Calculated properties

Ca2AsBr (R-3m) by HSE06+D3 => average volume per atom 26.8 Å³/atom
HfOs (Pm-3m) by DFT (PBEsol) => formation enthalpy -0.70 eV/atom; vs experiment: formation enthalpy = -93.4 kJ/mol
W3Nb2 (R-3m) by DFT (r2SCAN) => bulk modulus B_0 256 GPa
TiMn2Ge (Fm-3m, #225) by DFT (r2SCAN) => highest magnetic moment on any atom 3.16 Bohr magnetons, μ_0M 1.00 T, unsigned degree of spin polarisation at E_F 15 %
ZnN6 (I-42d, #122) by r2SCAN, of the electrons alone, at long wavelengths => index of refraction (n) 1.554, birefringence 0.449
4H-ZnS, (0001) biaxial strain, ε = -1.6% by DFT (PBE) => low-frequency dielectric constant 9.1; vs experiment: unstrained ZnS (sphalerite, F-43m): static permittivity = 8.37 (298 K, at 10 kHz)
NbMnPb2O6 (P1, #1) by r2SCAN+U+rVV10 => formation enthalpy -2.11 eV/atom
ThPuTe2 (Fm-3m) by DFT (r2SCAN) => computed smallest direct gap 0.54 eV